* Hf$_{3}$S$_{4}$SeTe in Cm, No. 8: HSE06+D3 cell volume (Z = 2) 448.0 Å³
* Ta4CN3 in Pmm2: r²SCAN cell volume 87.38 Å³, number of atoms in the cell 8
* NbRuWTe$_{6}$ in P$\bar{1}$, No. 2: r2SCAN+rVV10 cell volume 945.4 Å³, number of formula units Z 4
* CaMgMo$_{2}$Se$_{8}$ in I$\bar{4}$, No. 82: PBEsol cell volume (24 atoms) 606.5 Å³, volume per atom 25.27 Å³
* Cs$_{2}$NaSbClF$_{5}$ in I4mm, No. 107: PBEsol cell volume 416.0 Å³, number of atoms in the cell 20
* diamond-cubic Ge in Fd-3m: LDA cell volume 174.9 Å³, number of atoms in the cell 8
* Ba$_{2}$ScSbO$_{6}$ in Fm$\bar{3}$m, No. 225: PBEsol cell volume (Z = 4) 548.4 Å³, volume per atom 13.71 Å³
* Hf$_{2}$C in Fd$\bar{3}$m, No. 227: PET-OMAD-S (machine-learned potential) cell volume (48 atoms) 777.1 Å³
* A15 V3Ga in Pm-3n: PBEsol cell volume 106.6 Å³, number of formula units Z 2
* HfTi$_{2}$CN in Imm2, No. 44: r²SCAN cell volume (10 atoms) 127.4 Å³
* ZrGe2 in Cmcm: MACE-MPA-0 (machine-learned potential) cell volume 218.6 Å³, number of atoms in the cell 12
* Ga$_{2}$NP in P$\bar{4}$m2, No. 115: PET-OMat-S (machine-learned potential) cell volume 63.85 Å³, number of atoms in the cell 4
* Mo3Ag in Pm-3n: PBEsol cell volume 123.8 Å³, number of atoms in the cell 8
* BaTaSbO$_{6}$ in P312, No. 149: r²SCAN cell volume (9 atoms) 142.4 Å³
* CaBiO2Cl in Cmcm: LDA cell volume 348.6 Å³, number of atoms in the cell 20, volume per atom 17.43 Å³
* BaAuSF in P4$_{2}$/ncm, No. 138: r2SCAN+rVV10 cell volume 348.8 Å³, number of atoms in the cell 16, volume per atom 21.80 Å³
* ramsdellite TiO2 in Pnma: rigid-ion Morse (force field) cell volume 136.4 Å³, number of atoms in the cell 12
* Pb$_{4}$MgSe$_{5}$ in I4, No. 79: PET-MAD-S 1.6 (machine-learned potential) cell volume 560.7 Å³, number of formula units Z 2, volume per atom 28.03 Å³
* BaCo$_{3}$(P$_{2}$O$_{7}$)$_{2}$ in P2$_{1}$/c, No. 14: r2SCAN+U cell volume 532.0 Å³, number of formula units Z 2
* In$_{4}$NSb$_{3}$ in P3m1, No. 156: HSE06 cell volume 238.7 Å³, number of atoms in the cell 8, volume per atom 29.84 Å³
* FrLaF$_{4}$ in Pnma, No. 62: r²SCAN cell volume 449.8 Å³, number of atoms in the cell 24
* Sc$_{3}$Ru$_{4}$In in C2/m, No. 12: HSE06 cell volume (Z = 2) 259.5 Å³, volume per atom 16.22 Å³
* ZrTi3N4 in Cmmm: PBE cell volume 330.6 Å³, number of formula units Z 4
* BaZn$_{11}$ in I4$_{1}$/amd, No. 141: r²SCAN cell volume 791.0 Å³, number of atoms in the cell 48, volume per atom 16.48 Å³